First-principles data

We ran r2SCAN+rVV10 on zirconium triselenide (ZrSe3) in No. 11 (+2% [010] uniaxial strain) and found that its theoretical Eg (direct) is 1.052 eV.

We ran r2SCAN+U on Ba2NpVO6 in No. 12 and found that its ΔE_hull is 58 meV per atom and its ρ is 7.51 g/cm³.

When Sc7P3 in No. 186 is calculated with r²SCAN, the formation energy per atom is -1.1 eV per atom.

We ran r2SCAN+rVV10 on C26H36B10O8 in No. 2 and found that its ΔE_hull is 311 meV per atom, its energy of cohesion is 4.90 eV per atom and its ρ is 1.41 g/cm³.

We ran r²SCAN on Ca4Cu4Si3 in No. 63 and found that its NN Cu–Si separation is 2.41 angstrom, its NN Ca–Cu separation is 2.85 angstrom and its NN Ca–Si separation is 2.92 angstrom.

We ran HSE06 on InGaS2 in No. 140 and found that its theoretical electronic band gap is 0.5 eV.

When the InGaSb2(100) [zincblende (110)]/ScVO4(100) interface is calculated with r2SCAN+rVV10, the interface separation energy is 0.575 J/m², the minimum distance across the interface d_min is 2.30 angstrom and the interfacial dipole is -0.383 eV.

When Rb2HgSnTe4 in No. 121 is calculated with r2SCAN+rVV10, the main component Vzz of the EFG tensor at Rb is 3.90 ×10²¹ V/m², the (Vxx − Vyy)/Vzz at the Rb site is 0.25, the absolute value of eQV_zz/h at the rubidium nucleus is 12.6 MHz, the position of the highest-frequency peak in the rubidium NQR spectrum is 6.37 MHz, the main component Vzz of the EFG tensor at Sn is -1.64 ×10²¹ V/m² and the (Vxx − Vyy)/Vzz at the Sn site is 0.00.